DFT results

formula & symmetry & theory & remark & magnetic moment [μB per atom] & measured \\
\hline
TbMn2Si2 & I4/mmm & DFT (PBEsol) & not the ground state & 1.89 & saturation moment per atom 1.12 μB (ThCr2Si2 type, powder, 4.2 K, at 20 kOe, Faraday method) \\